Calculated properties

Task: estimate the DFT-r2SCAN result for MnNiIrGa in I-4m2.
Answer: DOS at the Fermi level (SOC included) 0.20 per eV per atom

Q: What does DFT-r2SCAN give for MgZn2Al2 in I4/mmm?
A: The compression modulus is 73 GPa.

Task: estimate the r2SCAN+rVV10 result for the 119Sn Mössbauer effect in K2HgSnSe4 in I-42m.
Answer: Sn IS vs. CaSnO3 or SnO2 1.58 mm/s, quadrupole splitting (QS) at the Sn site 0.18 mm/s, tin electric field gradient (Vzz) -2.20 ×10²¹ V/m² and EFG asymmetry (Sn) 0.00

Q: What does r2SCAN with HSE06 band edges give for a tin vacancy in BeSnAsP in I212121 (in the growth limit that most favours this defect)?
A: The E_f(q = +2, EF = E_VBM) is 1.98 eV, the E_f(q = +1, EF = E_VBM) is 1.81 eV, the E_f(q = 0, EF = E_VBM) is 1.96 eV, the E_f(q = -1, EF = E_VBM) is 4.28 eV, the E_f(q = -2, EF = E_VBM) is 5.22 eV and the E_f(q = -3, EF = E_VBM) is 6.45 eV.

Q: What does DFT-r2SCAN give for the (001) Hf2Mo2C3 surface in C2/m (15.6 Å slab)?
A: The work function is 4.0 eV.

Q: What does SOGGA give for Cu5Ge in R32?
A: The N(E) within ~0.2 eV of EF is 0.279 states/eV per atom.

Q: What does DFT-r2SCAN give for La5Ru19P12 in P-62m?
A: The resistivity–mean free path product along the worst axis is 78.5 ×10⁻¹⁶ Ω m².

Q: What does r2SCAN+U give for MgFe2SnO6 in R3?
A: The shear modulus is 88.0 GPa, the Young modulus is 228 GPa, the Poisson ratio (ν) is 0.30, the mass per unit volume is 5.44 g cm⁻³, the bulk modulus (K) is 187 GPa and the elastic anisotropy (universal index) is 0.13.

Task: estimate the SevenNet-0 (machine-learned potential) result for KLa2NbO6 in C2/m.
Answer: volume 16 Å³ per atom

Q: What does DFT-r2SCAN give for YScSi2O7 in C2?
A: The Fröhlich coupling constant α for electrons is 4.11, the polaron binding energy for electrons is 336 meV, the electron-polaron mass m_pol is 5.5 m_e and the average longitudinal optical (LO) phonon energy is 77 meV.

Q: What does SevenNet-0 (machine-learned potential) give for Rb2Na2Cd2Te3Se in Pm?
A: The Voigt–Reuss–Hill shear modulus is 4.42 GPa, the E_Hill is 11.62 GPa, the maximum phonon frequency at Γ (simulation cell) is 165.7 cm-1, the isotropic Poisson ratio (VRH) is 0.315, the polycrystalline longitudinal sound velocity is 1.988 km s⁻¹ and the S-wave velocity of the polycrystalline material is 1.033 km s⁻¹.

Q: What does DFT-HSE06 give for the (100) tetragonal BaTiO3 surface (terminated by half a layer of TiO2, with BaO beneath, from the bulk band edges)?
A: The CBM depth below vacuum is 3.2 eV.
As measured, BaTiO3 (P4mm) has a surface electron affinity of 3.82 eV.